DFT results

Mn₁₁O₂₄Si (Pmmm); r²SCAN+U; largest local moment 2.53 μB; saturation magnetization 0.11 T; energy gain of the FM state over the most stable alternative spin configuration -29 meV per magnetic atom
InLiMg₄ (Amm2); DFT-PBEsol; ρ(300 K) 7.7 uOhm cm
BrF₂K (P4/mmm); r²SCAN+rVV10; computed direct band gap 2.10 eV
SbV (Cmcm); DFT-PBE; density 6.90 g cm⁻³; formation energy with respect to competing phases 86 meV atom⁻¹; atomization energy per atom 4.09 eV per atom; electronic density of states at the Fermi level N(E_F) 0.38 per eV per atom
InAl2P2As (I-4m2), +1.5% biaxial strain in the (001) plane; HSE06@PBE; computed VBM–CBM gap 2.17 eV
Li₃S₄V (P-43m); DFT-r2SCAN; high-frequency dielectric constant ε_∞ 3.06; lowest optical phonon frequency ω_opt(Γ) 86 cm-1; highest Γ-point phonon frequency including LO–TO splitting 534 cm-1
scheelite O₄SrW; an optimally tuned hybrid (PBE-based, with a spin-orbit correction); excess of the minimum direct energy gap over E_g as predicted by the optimally tuned hybrid 0.00 eV
NbS₄W (Cm), two-dimensional structure, 1 layer; PBE+D3(BJ); cleavage energy E_cl 0.61 J m-2
Ag₂GeNi₃ (P-1), (001)-oriented surface; RPBE; adsorption energy of atomic oxygen at the GGA-RPBE level 0.73 eV; RPBE E_ad(OOH) 3.56 eV; RPBE adsorption energy difference ΔE_O − ΔE_OOH -2.83 eV
AlCsO₄Si (F-43m); DFT-r2SCAN; magnetic moment per atom 0.00 Bohr magnetons per atom
monoclinic Cl₆Na₂Zr; r²SCAN+rVV10; magnetic moment per atom 0.00 Bohr magnetons per atom
FeLaN₂ (P3₁21); r²SCAN linear response; linear-response magnon bandwidth W 343 meV; paramagnetic Curie temperature θ_p from linear-response theory -2109 K; spin-wave speed c from linear-response exchange parameters 116.9 km/s